Calculated properties

At the r²SCAN with HSE06 band edges level, the AuCu–6H-SiC (0001) interface (remark: this method failed its lab check) shows an electron barrier of 1.31 eV and a hole barrier of 1.59 eV.
At the r²SCAN+rVV10 level, monoclinic GdCl3·6H2O [P2/c] shows a net moment of 0.32 μB per atom.
At the DFT-r2SCAN level, SrBi2O4 [C2/m] shows a net moment of 0.00 μB per atom.
At the DFT-r2SCAN level, orthorhombic CuInO(PO4) [Pnma] shows an energy above hull of 15 meV/atom, a cohesive energy of 4.85 eV/atom and a density of 5.07 g/cm³.
At the DFT-r2SCAN level, Sb incorporated on the Te sublattice (next to 3 Ge and 2 La) in monoclinic LaAgGeTe3 [P2_1/m] (1 of 12 replaced) shows a lattice constant a of 8.863 Å, a lattice constant b of 4.344 Å, a lattice constant c of 9.646 Å, a mean distance from the doped site to its 5 nearest neighbours of 3.032 Å and a change in volume per atom of 0.074 %.
At the r²SCAN+rVV10 level, orthorhombic DyErAg2Te4 [Cmm2] shows a mean electron mass of 0.54 electron masses.
According to r²SCAN+rVV10, tetragonal CuIn5Te8 [P-42m] has an energy above hull of 7 meV/atom, a cohesive energy of 3.07 eV/atom, a density of 5.76 g/cm³ and a formation energy with spin-orbit coupling of -0.391 eV/atom.
According to DD-RSH-CAM, F incorporated on the Te sublattice in tetradymite-type Bi2TeSe2 has a transition level above valence band (+1/-1) of 0.84 eV and a transition level below conduction band (+1/-1) of 0.24 eV.
At the DFT-r2SCAN level, monoclinic BaEr2Si3O10 [P2_1/m] (remark: without LO-TO splitting) shows a top optical phonon of 1070 cm⁻¹.
At the DFT-r2SCAN level, WPt9Al2 [P4/mmm] shows an energy of formation of -0.56 eV per atom.
At the r²SCAN+rVV10 with HSE06 band edges level, R-3m KLaTe2(0001) on P21 Te2O5(001) shows a valence offset (film less substrate) of 3.24 eV and a conduction offset (film less substrate) of 1.86 eV.
According to rev-vdW-DF2, neutral Sn on the Si site (site 3 of 3) in monoclinic SnGePbSi5 [Cm] (32-atom cell, μi = μi(pure element)) (remark: doubtful: it includes the strain energy of another functional's geometry) has a defect formation energy of 0.25 eV.
According to r²SCAN+U+rVV10, triclinic KTl2MnBr6 [P-1] has a Curie temperature of 5.9 K, a mean field temperature of 13 K, a Curie Weiss temperature of 13 K and a magnon bandwidth of 3.1 meV.
According to DFT-r2SCAN, AgV4O10 [Cm] has a bulk modulus of 84 GPa.
At the DFT-r2SCAN level, tetragonal MnPt4Cu3 [I4/mmm] shows an elastic constant (C11) of 284 GPa, an elastic constant (C12) of 172 GPa, an elastic constant (C13) of 174 GPa, an elastic constant (C33) of 237 GPa, an elastic constant (C44) of 98.2 GPa and an elastic constant (C66) of 107 GPa.
At the DFT-r2SCAN level, PtAs2 [Pa-3] shows a strongest Raman line of 206 cm-1, a strongest Raman line percent of area of 83, a strongest Raman line efficiency of 13000 ×10⁻⁹ per cm per sr, a total Raman efficiency of 16000 ×10⁻⁹ per cm per sr and a mean electronic permittivity of 23.55.
According to DFT-r2SCAN, orthorhombic RbAgMnSe2 [Cmme] has a Neel temperature of 202 K, a mean field temperature of 855 K, a Curie Weiss temperature of -899 K, a magnon bandwidth of 91 meV, a fastest magnon speed of 42 km/s and a slowest magnon speed of 11 km/s.
At the DFT-r2SCAN level, δ-AuSn shows a lowest optical phonon at the zone centre (negative if imaginary) of 48.78 cm⁻¹.
At the r²SCAN+rVV10 with HSE06 band edges level, Si incorporated on the Al sublattice in tetragonal Ga2AlSb3 [I-4m2] (growth conditions giving the lowest defect formation energy) shows a formation energy with Fermi level at valence band top (charge +1) of 0.24 eV, a formation energy with Fermi level at valence band top (charge 0) of 1.31 eV, a formation energy with Fermi level at valence band top (charge -1) of 2.56 eV and a formation energy with Fermi level at valence band top (charge -2) of 4.38 eV.
At the r²SCAN+rVV10 shifted to the HSE06 gap level, orthorhombic C2H6O2S [Cmcm] shows an onset of direct absorption at 1 per μm of 8.07 eV, a theoretical onset above band gap of 0.08 eV, an onset of direct absorption at 10 per μm of 8.59 eV, a direct absorption at 589 nm of 0.00 per μm and an efficiency of an ideal solar cell 0.5 μm thick by direct absorption of 0.0 %.
According to r²SCAN + spin-orbit coupling, n-type carriers in orthorhombic BaY2O4 [Cmcm] has a Seebeck coefficient at 900 K (doping 1e+18 per cm³) of -585 μV/K, a Seebeck coefficient at 900 K (doping 1e+19 per cm³) of -387 μV/K, a Seebeck coefficient at 900 K (doping 1e+20 per cm³) of -198 μV/K and a Seebeck coefficient at 900 K (doping 1e+21 per cm³) of -61 μV/K.
At the rVV10 level, orthorhombic ordered Sn0.5Ge2.5C [Cmm2] shows a volume of 19.6 Å³ per atom.
According to r²SCAN+rVV10, monoclinic CdSnSbP [Cc] (at 600 kelvin) has a lattice thermal conductivity of 2.7 W/(m K), an isotopically pure lattice thermal conductivity of 2.7 W/(m K), a lattice thermal conductivity in 100 nm grains of 1.5 W/(m K), a lattice thermal diffusivity of 2.0 mm²/s, an isochoric heat capacity of 1.39 MJ/(m³ K) and a heat capacity weighted anharmonic linewidth percent of frequency of 2.8.
At the DFT-r2SCAN level, RaPtH6 [R-3m] shows a mean Bader basin volume (Ra) of 30.4 Å³, a mean Bader basin volume (Pt) of 21.4 Å³ and a mean Bader basin volume (H) of 8.5 Å³.
At the DFT-r2SCAN level, tetragonal CoNiGa2 [P4/mmm] shows a log moment slope with log volume of 1.32 and a hydrostatic bulk modulus of 175 GPa.
At the r²SCAN+U+rVV10 level, tetragonal In2CrCl4 [I4/mmm] shows a band centre from the Fermi level (filled shells, Cl 3p) of -4.84 eV.
At the r²SCAN+rVV10 level, an Au (001) coating on TeO2 (100) (remark: this method failed a lab check: a work of adhesion's change between two substrates) shows a work of separation of 0.44 J/m², a work of adhesion (at most twice the metal's surface energy) of 0.44 J/m² and a contact angle of 133 degrees.
At the mBEEF level, orthorhombic Hg2CdTe3 [Imm2] shows a volume of 35.0 Å³ per atom.
According to r²SCAN+rVV10, orthorhombic CsNa2LiCl4 [Cmcm] has a quadrupole coupling size (Na) of 0.593 MHz, a highest NQR line (Na) of 0.297 MHz, a field gradient Vzz (Li) of 0.051 ×10²¹ V/m², a field gradient's asymmetry (Li) of 0.69, a quadrupole coupling size (Li) of 0.049 MHz and a highest NQR line (Li) of 0.026 MHz.
According to DFT-r2SCAN, trigonal InGa3AsSb3 [P3m1] (same cell size and shape as InGa3PSb3) has a mean distance to the nearest neighbour of 2.592 Å and a mean distance from the As site to its 4 nearest neighbours of 2.545 Å.
At the HSE06+BSE level, Sc2SbAsO6 [R3m] (+1.6% biaxial strain in the (10-10) plane, other dimensions held) shows a binding energy of the lowest direct exciton of 0.643 eV, an energy of the lowest bright exciton of 4.708 eV and a refractive index at 589 nm with excitons of 2.182.
According to r²SCAN+rVV10, monoclinic VOF3 [P2_1/c] has an elastic constant (C11) of 30.5 GPa, an elastic constant (C12) of 11.6 GPa, an elastic constant (C13) of 18.3 GPa, an elastic constant (C22) of 28.5 GPa, an elastic constant (C23) of 9.8 GPa and an elastic constant (C33) of 62.1 GPa.